## AgAl9P4Se8(001) slab [C2, #5]
DFT (r2SCAN) results
remark: may be polar
surface energy γ: 0.73 J m-2

## Li2BaSrH6(201) slab [P4/mmm, #123]
DFT (r2SCAN) results
surface energy γ: 0.67 J m-2

## Ba4BiSbO(101) slab [I4mm, #107]
r2SCAN+rVV10 results
surface energy γ: 0.63 J m-2

## Ti3Te5(01-1) slab [P-1, #2], top layer a half layer of Ti, then 5 Te, Ti and 3 Ti
r2SCAN+rVV10 results
surface energy γ: 0.49 J m-2

## Cs2MoI6(110) slab [Fm-3m, #225]
r2SCAN+rVV10 results
surface energy γ: 0.19 J m-2

## scandium vanadate (ScVO4) [Cmcm, #63], (001) surface plane, top layer a half layer of Sc, then O
DFT (r2SCAN) results
surface energy γ: 0.95 J m-2

## tricalcium aluminate (Ca3Al2O6) [R3c, #161], (11-20) surface plane
DFT (r2SCAN) results
remark: perhaps lowered by a distortion
surface energy γ: 1.65 J m-2

## Ti4TaOs [P3m1], (01-11) surface
DFT (r2SCAN) results
surface energy γ: 2.23 J m-2

## KZnSb(0001) slab [P6_3/mmc, #194], top layer a half layer of K, then ZnSb
r2SCAN+rVV10 results
remark: The ionisation energy lies outside the usual range, so it may be wrong
surface energy γ: 0.49 J m-2

## Mn4FeGe3(11-22) slab [P-31m, #162]
DFT (r2SCAN) results
surface energy γ: 1.31 J m-2

## V3C2 [Cmcm], (010) surface, 18.6 Å film
hybrid DFT (HSE06) results
remark: doubtful: it includes the strain energy of another functional's geometry
surface energy γ: 4.05 J m-2

## K2TlAsTe3 [P213], (100) surface
r2SCAN+rVV10 results
surface energy γ: 0.28 J m-2

## Ag5Al6O12(11-21) slab [P-62m, #189]
DFT (r2SCAN) results
surface energy γ: 1.18 J m-2

## SrPb4Te5 [I4/m], (001) surface
r2SCAN+rVV10 results
surface energy γ: 0.34 J m-2

## Na3FeAs2(130) slab [Ibam, #72]
DFT (r2SCAN) results
surface energy γ: 0.52 J m-2

## BaYZr3Os2SnS(001) slab [P4/nmm, #129]
DFT (r2SCAN) results
surface energy γ: 0.31 J m-2

## CaLaGa3S7 [P21], (102) surface
r2SCAN+rVV10 results
surface energy γ: 0.69 J m-2

## D019 Mn3Ga(30-31) slab [P6_3/mmc, #194]
DFT (r2SCAN) results
surface energy γ: 1.46 J m-2

## TlAlPo2(101) slab [I4/mcm, #140], 8.1 Å film
PET-MAD-S 1.6 (machine-learned potential) results
surface energy γ: 0.37 J m-2

## MgAs2O4 [P42/mbc], (201) surface
DFT (r2SCAN) results
surface energy γ: 0.50 J m-2

## Ag8Zn3Sc4ZrF28(010) slab [P1, #1]
DFT (r2SCAN) results
surface energy γ: 0.41 J m-2

## aluminum antimonide (AlSb) [P4_2/mnm, #136], (001) surface plane, 10.9 Å film
r2SCAN+D3(BJ) results
surface energy γ: 0.65 J m-2

## KNi2Ga9(11-21) slab [P-62m, #189], no spin
DFT (r2SCAN) results
surface energy γ: 0.74 J m-2

## Mn2Ag2AlS6(110) slab [C2/m, #12], 9.7 Å film
DFT (PBEsol) results
surface energy γ: 0.67 J m-2

## antiperovskite Sr3PbO(111) slab, top layer a half layer of O, then Sr3Pb
r2SCAN+rVV10 results
surface energy γ: 1.05 J m-2

## L21 MgNi2Sb(221) slab, no spin
DFT (r2SCAN) results
remark: perhaps lowered by a distortion
surface energy γ: 0.89 J m-2

## Li2AuGe [F-43m], (110) surface, ending in Li2AuGe over Li2AuGe
DFT (r2SCAN) results
surface energy γ: 0.82 J m-2

## Ti4Co [I4/m], (100) surface, 10.5 Å film
DFT (LDA) results
remark: doubtful: it includes the strain energy of another functional's geometry
surface energy γ: 2.31 J m-2

## HfAl2Ge [I4/mmm], (112) surface, ending in HfAl2Ge over HfAl2Ge
DFT (r2SCAN) results
surface energy γ: 1.09 J m-2

## SrPtGa3 [Cmcm], (100) surface, 9.4 Å film
r2SCAN+SOC results
remark: doubtful: it includes the strain energy of another functional's geometry
surface energy γ: 1.19 J m-2

## shandite-type Co3In2S2(10-11) slab, top layer a half layer of CoIn, then S
DFT (r2SCAN) results
surface energy γ: 1.12 J m-2

## Ba8Ga8O19(11-1) slab [C2/m, #12]
DFT (r2SCAN) results
remark: perhaps lowered by a distortion
surface energy γ: 0.76 J m-2